rhombohedral perovskite LaCuO₃ | r²SCAN | enthalpy of formation: -2.27 eV atom⁻¹
NiCuIn₃ in Imma | r²SCAN | nearest-neighbour Ni–In distance: 2.61 Å | nearest-neighbour Cu–In distance: 2.68 Å
amorphous B51Zr25Y24 oxide | r2SCAN with HSE06's shift (remark: a learned potential made the glass) | calculated optical band gap (Tauc): 5.720 eV | refractive index at 633 nm: 1.861
CsInBr₃ in R3̄, (101̄0) facet, 9.4 Å thick | HISS | calculated band gap: 2.19 eV
tetragonal Mo₂B, (100) in-plane biaxial strain of +3%, no out-of-plane cell relaxation | GGA-PBEsol | density of states within about 0.2 eV of the Fermi energy: 0.718 states/eV per atom | E_strained − E_unstrained: 44.42 meV/atom | average in-plane stress (tensile positive): 18.61 GPa
ZrNbV2Ge2 in P4mm | GGA-PBEsol | elastic modulus C33: 345.3 GPa | elastic modulus C44: 85.84 GPa | Drude plasma energy ħω_p averaged over directions: 3.592 eV | bare in-plane plasma frequency ωp,ab: 3.934 eV | ωp ∥ c: 2.785 eV | direction-averaged ρλ: 16.08 10⁻¹⁶ Ω m²
MnGaAlSe₄ in I4̄ | r2SCAN+rVV10 | shear modulus μ: 21.9 GPa | Young's modulus: 55.9 GPa | Poisson ratio (ν): 0.28 | density ρ: 4.50 g cm⁻³ | bulk modulus of elasticity: 41.7 GPa | elastic anisotropy index Aᵁ: 1.1
CsFeO2 in P42/mnm | r2SCAN+U | density ρ: 4.10 g cm⁻³ | energy relative to competing phases: 103 meV/atom
AgB₄O₆F in C2 | r²SCAN (remark: signs depend on the cell's orientation) | e14 coefficient: -0.01 C/m² | e16 coefficient: 0.05 C/m² | e21 coefficient: 0.14 C/m² | e22 coefficient: -0.17 C/m² | e23 coefficient: 0.04 C/m² | e25 coefficient: 0.02 C/m²
K₂ReI₂Cl₄ in I4/mmm | r2SCAN+rVV10 | effective hole mass parallel to the ab plane: 1.6 m_e
BaRhTeO₆ in P312 | TPSS (remark: doubtful: the average over energy may be far from the value at the Fermi level itself, and can even change the other way) | density of states within about 0.2 eV of the Fermi energy: 0.518 states/eV per atom
LiPd3H4 in I4/mmm | r²SCAN | density ρ: 8.23 g cm⁻³ | energy relative to competing phases: 28 meV/atom | energy of cohesion: 3.12 eV atom⁻¹ | density of states at the Fermi level: 0.20 per eV per atom
HfZrCo in Fddd | r²SCAN | nearest-neighbour Hf–Co distance: 2.67 Å | nearest-neighbour Zr–Co distance: 2.69 Å
Sr2YGaS5 in Cmc21 | r²SCAN | lattice vibrational free energy at 50 K: 34 meV/atom | lattice vibrational free energy at 100 K: 31 meV/atom | lattice vibrational free energy at 200 K: 13 meV/atom | lattice vibrational free energy at 298 K: -15 meV/atom | lattice vibrational free energy at 600 K: -144 meV/atom | lattice vibrational free energy at 1000 K: -373 meV/atom
HoMoB4 in Pbam | r2SCAN with HSE06 band edges | p-type Fermi-level pinning energy relative to the valence band maximum: -1.40 eV | n-type doping limit below the CBM: -1.09 eV
L12-ordered Cu₃Ag | r²SCAN | PDOS(EF) of copper 3d orbitals per eV per atom of Cu: 0.088 | PDOS(EF) of silver 4d orbitals per eV per atom of Ag: 0.065